r²SCAN+rVV10 run on Rb3PrNd2Te6 (C2/m) finished: m*h,b = 0.40 m₀, hole effective mass along [100] = 0.40 m₀, mh* (⊥ ab plane) = 2.2 m₀
r²SCAN run on KAg2AlF6 (R-3) finished: c-axis hole effective mass = 40 m₀
r²SCAN run on RbCa2GaO4 (Cmcm) finished: hole effective mass along [100] = 1.2 m₀, c-axis hole effective mass = 49 m₀
r²SCAN+rVV10 run on NaLaBr4 (P2/c) finished: hole effective mass at 21 degrees from the direction perpendicular to the bc plane = 1.6 m₀, valence-band hole effective mass at an angle of 21° to c = 9.2 m₀
r²SCAN run on BaCu2(TeO3)2Cl2 (P21) finished: m*h,b = 6.3 m₀, hole effective mass at 8 degrees from the direction perpendicular to the bc plane = 8.8 m₀, valence-band hole effective mass at an angle of 8° to c = 32 m₀
r²SCAN run on bismuth scandium oxide (Pnma) finished: m*h,b = 1.0 m₀, hole effective mass along [100] = 3.1 m₀, c-axis hole effective mass = 4.0 m₀
r²SCAN+U+rVV10 run on Ca2MnSnCl8 (P2/m) finished: hole eff. mass (3° from [10−1]) = 0.73 m₀, m*h,b = 0.98 m₀, hole eff. mass (6° from [101]) = 9.3 m₀
r²SCAN+U+rVV10 run on MnNpI6 (P-31m) finished: ab-plane hole mass = 12 m₀, c-axis hole effective mass = 2.8 m₀
r²SCAN+rVV10 run on Pd(AsF6)2 (P-1) finished: hole eff. mass (8° from [1−10]) = 14 m₀
r²SCAN+U run on RbCrSnO4 (Pm) finished: m*h,b = 2.4 m₀
r²SCAN run on K(HF)(H2PO4) (P21/c) finished: valence-band hole effective mass at an angle of 2° to c = 31 m₀, m*h,b = 47 m₀
r²SCAN run on HP2-SiS2 (P21/c) finished: m*h,b = 2.9 m₀, valence-band hole effective mass at an angle of 18° to c = 3.3 m₀, hole effective mass at 18 degrees from the direction perpendicular to the bc plane = 11 m₀
r²SCAN+U run on Mg2Mn(PO4)2 (P2_1/c) finished: m*h,b = 36 m₀, valence-band hole effective mass at an angle of 13° to c = 42 m₀
r²SCAN run on TlVO(SO4)2 (P2_12_12_1) finished: hole effective mass along [100] = 2.3 m₀, m*h,b = 5.3 m₀, c-axis hole effective mass = 14 m₀
r²SCAN+U run on BiCrTaO6 (Cmm2) finished: m*h,b = 0.60 m₀, c-axis hole effective mass = 3.1 m₀, hole effective mass along [100] = 8.5 m₀
r²SCAN run on CsSnIO6 (P312) finished: ab-plane hole mass = 8.3 m₀, c-axis hole effective mass = 11 m₀
r²SCAN run on KCrTeO6 (P312) finished: ab-plane hole mass = 6.3 m₀, c-axis hole effective mass = 27 m₀
r²SCAN run on NdP5 (P2_1/m) finished: mh* (14° from a) = 0.41 m₀, m*h,b = 0.72 m₀, hole effective mass at 14° from the c* axis = 2.4 m₀